## monoclinic RbLiSnS2 in C2/m, 119Sn Mössbauer resonance
r2SCAN+rVV10 results
Sn isomer shift δ (vs. CaSnO3 or SnO2): 2.76 mm/s
Sn quadrupole splitting: 1.53 mm/s
V_zz(Sn): -18.2 ×10²¹ V/m²
asymmetry parameter of the electric field gradient at Sn: 0.26

## triclinic FrSnSe3 in P-1, 119Sn Mössbauer resonance
r2SCAN+rVV10 results
Sn isomer shift δ (vs. CaSnO3 or SnO2): 1.47 mm/s
Sn quadrupole splitting: 0.53 mm/s
V_zz(Sn): -6.14 ×10²¹ V/m²
asymmetry parameter of the electric field gradient at Sn: 0.48

## Mg2AuSn in P4/mmm, 119Sn Mössbauer spectrum
r2SCAN results
Sn isomer shift δ (vs. CaSnO3 or SnO2): 2.50 mm/s
Sn quadrupole splitting: 0.44 mm/s
V_zz(Sn): -5.36 ×10²¹ V/m²
asymmetry parameter of the electric field gradient at Sn: 0.00

## tetragonal BaNi2InSn in P4/nmm, 119Sn Mössbauer resonance
r2SCAN results
Sn isomer shift δ (vs. CaSnO3 or SnO2): 1.85 mm/s
Sn quadrupole splitting: -0.07 mm/s
V_zz(Sn): 0.88 ×10²¹ V/m²
asymmetry parameter of the electric field gradient at Sn: 0.00

## tetragonal MnTl2SnPo4 in I-42m, 119Sn Mössbauer resonance
r2SCAN+rVV10 results
Sn isomer shift δ (vs. CaSnO3 or SnO2): 2.06 mm/s
Sn quadrupole splitting: -0.10 mm/s
V_zz(Sn): 1.22 ×10²¹ V/m²
asymmetry parameter of the electric field gradient at Sn: 0.00

## orthorhombic Ca2NiIrSn2 in Ibam, 119Sn Mössbauer resonance
r2SCAN results
Sn isomer shift δ (vs. CaSnO3 or SnO2): 1.72 mm/s
Sn quadrupole splitting: 0.10 mm/s
V_zz(Sn): -1.21 ×10²¹ V/m²
asymmetry parameter of the electric field gradient at Sn: 0.25

## TlMnSnBr5 in C2/c, 119Sn Mössbauer spectrum
r2SCAN+rVV10 results
Sn isomer shift δ (vs. CaSnO3 or SnO2): 4.22 mm/s
Sn quadrupole splitting: 0.67 mm/s
V_zz(Sn): -8.10 ×10²¹ V/m²
asymmetry parameter of the electric field gradient at Sn: 0.07

## orthorhombic Ga4SnTe7 in Pmn2_1, 119Sn Mössbauer resonance
r2SCAN+rVV10 results
Sn isomer shift δ (vs. CaSnO3 or SnO2): 3.31 mm/s
Sn quadrupole splitting: 1.08 mm/s
V_zz(Sn): -11.7 ×10²¹ V/m²
asymmetry parameter of the electric field gradient at Sn: 0.86

## ZnSnP2O7 in P-1, 119Sn Mössbauer spectrum
r2SCAN results
Sn isomer shift δ (vs. CaSnO3 or SnO2): 3.76 mm/s
Sn quadrupole splitting: 1.96 mm/s
V_zz(Sn): -20.7 ×10²¹ V/m²
asymmetry parameter of the electric field gradient at Sn: 0.95

## Ba2Rh2Sn in C2/c, 119Sn Mössbauer spectrum
r2SCAN results
Sn isomer shift δ (vs. CaSnO3 or SnO2): 1.84 mm/s
Sn quadrupole splitting: 0.38 mm/s
V_zz(Sn): -4.40 ×10²¹ V/m²
asymmetry parameter of the electric field gradient at Sn: 0.44

## La2AuSn in P21/m, 119Sn Mössbauer spectrum
r2SCAN results
Sn isomer shift δ (vs. CaSnO3 or SnO2): 1.92 mm/s
Sn quadrupole splitting: 0.56 mm/s
V_zz(Sn): 5.82 ×10²¹ V/m²
asymmetry parameter of the electric field gradient at Sn: 0.99

## hexagonal Hf3Rh2Sn3 in P-62m, 119Sn Mössbauer resonance
r2SCAN results
Sn isomer shift δ (vs. CaSnO3 or SnO2): 1.78 mm/s
Sn quadrupole splitting: 0.82 mm/s
V_zz(Sn): -9.76 ×10²¹ V/m²
asymmetry parameter of the electric field gradient at Sn: 0.28

## triclinic Ca4Ti3SnSi4O20 in P-1, 119Sn Mössbauer resonance
r2SCAN results
Sn isomer shift δ (vs. CaSnO3 or SnO2): -0.03 mm/s
Sn quadrupole splitting: 1.17 mm/s
V_zz(Sn): -14.1 ×10²¹ V/m²
asymmetry parameter of the electric field gradient at Sn: 0.10

## tetragonal BaSnAs2 in I-42d, 119Sn Mössbauer resonance
r2SCAN+rVV10 results
Sn isomer shift δ (vs. CaSnO3 or SnO2): 1.71 mm/s
Sn quadrupole splitting: -0.81 mm/s
V_zz(Sn): 9.81 ×10²¹ V/m²
asymmetry parameter of the electric field gradient at Sn: 0.00

## monoclinic Y2AuSn in P2_1/m, 119Sn Mössbauer resonance
r2SCAN results
Sn isomer shift δ (vs. CaSnO3 or SnO2): 1.81 mm/s
Sn quadrupole splitting: -0.24 mm/s
V_zz(Sn): 2.55 ×10²¹ V/m²
asymmetry parameter of the electric field gradient at Sn: 0.85

## tetragonal BaMg6Sn2 in P4/mmm, 119Sn Mössbauer resonance
r2SCAN results
Sn isomer shift δ (vs. CaSnO3 or SnO2): 2.08 mm/s
Sn quadrupole splitting: -1.49 mm/s
V_zz(Sn): 18.0 ×10²¹ V/m²
asymmetry parameter of the electric field gradient at Sn: 0.00

## monoclinic YSnBr5 in P2_1/m, 119Sn Mössbauer resonance
r2SCAN+rVV10 results
Sn isomer shift δ (vs. CaSnO3 or SnO2): 4.16 mm/s
Sn quadrupole splitting: 0.26 mm/s
V_zz(Sn): -2.89 ×10²¹ V/m²
asymmetry parameter of the electric field gradient at Sn: 0.67

## Co2ZnSn in Fm-3m, 119Sn Mössbauer spectrum
r2SCAN results
Sn isomer shift δ (vs. CaSnO3 or SnO2): 1.26 mm/s
Sn quadrupole splitting: -0.16 mm/s
V_zz(Sn): 1.89 ×10²¹ V/m²
asymmetry parameter of the electric field gradient at Sn: 0.00

## NaCaTlSn in F-43m, 119Sn Mössbauer spectrum
r2SCAN results
Sn isomer shift δ (vs. CaSnO3 or SnO2): 2.14 mm/s
Sn quadrupole splitting: 0.00 mm/s

## rhombohedral Cs2Cu3SnF12 in R-3m, 119Sn Mössbauer resonance
r2SCAN results
Sn isomer shift δ (vs. CaSnO3 or SnO2): -0.22 mm/s
Sn quadrupole splitting: -0.20 mm/s
V_zz(Sn): 2.36 ×10²¹ V/m²
asymmetry parameter of the electric field gradient at Sn: 0.02

## trigonal Ba3Ga2SnO8 in P-3m1, 119Sn Mössbauer resonance
r2SCAN results
Sn isomer shift δ (vs. CaSnO3 or SnO2): 0.03 mm/s
Sn quadrupole splitting: 0.10 mm/s
V_zz(Sn): -1.15 ×10²¹ V/m²
asymmetry parameter of the electric field gradient at Sn: 0.00

## trigonal YHfCu2Sn2 in P-3m1, 119Sn Mössbauer resonance
r2SCAN results
Sn isomer shift δ (vs. CaSnO3 or SnO2): 1.61 mm/s
Sn quadrupole splitting: -0.23 mm/s
V_zz(Sn): 2.72 ×10²¹ V/m²
asymmetry parameter of the electric field gradient at Sn: 0.00

## Mn3SnC in Pm-3m, 119Sn Mössbauer spectrum
r2SCAN results
Sn isomer shift δ (vs. CaSnO3 or SnO2): 1.74 mm/s
Sn quadrupole splitting: -0.40 mm/s
V_zz(Sn): 4.84 ×10²¹ V/m²
asymmetry parameter of the electric field gradient at Sn: 0.00

## tetragonal Ni6GaSn in P4/mmm, 119Sn Mössbauer resonance
r2SCAN results
Sn isomer shift δ (vs. CaSnO3 or SnO2): 1.41 mm/s
Sn quadrupole splitting: -0.21 mm/s
V_zz(Sn): 2.51 ×10²¹ V/m²
asymmetry parameter of the electric field gradient at Sn: 0.00